{"compound": "In2Ga3NAs4", "space_group": "No. 160", "method": "r2SCAN+rVV10", "unit-cell volume (hexagonal axes, Z = 3) [Å³]": 660.8}
{"compound": "Al2BPAs2", "space_group": "No. 156", "method": "DFT (PBEsol)", "unit cell volume [Å³]": 113.7, "number of atoms in the cell": 6}
{"compound": "La2LuAlO6", "space_group": "No. 12", "method": "r2SCAN meta-GGA", "volume of the unit cell [Å³]": 255.2, "number of atoms in the cell": 20}
{"compound": "Cs4Cu2Cd5S8", "space_group": "No. 30", "method": "r2SCAN meta-GGA", "volume of the unit cell [Å³]": 1083, "number of formula units Z": 2, "volume per atom [Å³]": 28.50}
{"compound": "V4Au5", "space_group": "I4/mmm", "method": "PET-MAD-S 1.6 (machine-learned potential)", "unit-cell volume [Å³]": 284.0, "number of formula units Z": 2}
{"compound": "ZrSn2GeO8", "space_group": "No. 82", "method": "DFT (PBEsol)", "unit cell volume (Z = 2) [Å³]": 260.5}
{"compound": "Cd5(SH)S4Cl", "space_group": "Pmn21", "method": "HSE06+D3", "unit cell volume [Å³]": 1087, "number of formula units Z": 4, "volume per atom [Å³]": 22.64}
{"compound": "I-AuBr", "method": "r2SCAN+rVV10", "unit cell volume (16 atoms) [Å³]": 441.1}
{"compound": "Sc6Ge5Se18", "space_group": "P-3m1", "method": "r2SCAN+rVV10", "volume of the unit cell (Z = 1) [Å³]": 715.7}
{"compound": "TiHf2TaSe8", "space_group": "No. 12", "method": "rev-vdW-DF2", "conventional cell volume [Å³]": 556.7, "number of formula units Z": 2}
{"compound": "SrLiO2", "space_group": "No. 123", "method": "r2SCAN meta-GGA", "unit cell volume (Z = 1) [Å³]": 52.89}
{"compound": "TiCo2Pd", "space_group": "No. 123", "method": "r2SCAN meta-GGA", "cell volume (Z = 1) [Å³]": 51.40, "volume per atom [Å³]": 12.85}